* ordered CGe$_{0.6}$Si$_{0.4}$ in R3m: SevenNet-0 (machine-learned potential) formation enthalpy 0.5 eV/atom
* Co4Ir in I4/m, 193Ir Mössbauer spectrum: DFT-r2SCAN chemical isomer shift of Ir relative to iridium metal 0.85 mm/s